First-principles data

compound	symmetry	method	Nb-site Vzz [×10²¹ V/m²]	EFG asymmetry parameter η at the Nb site	magnitude of the Nb quadrupole coupling constant [MHz]	highest nuclear quadrupole resonance frequency of niobium [MHz]	Pd-site Vzz [×10²¹ V/m²]	EFG asymmetry parameter η at the Pd site
CuPdNb₂	No. 123	DFT-r2SCAN	-1.20	0.89	9.32	1.45	-4.33	0.00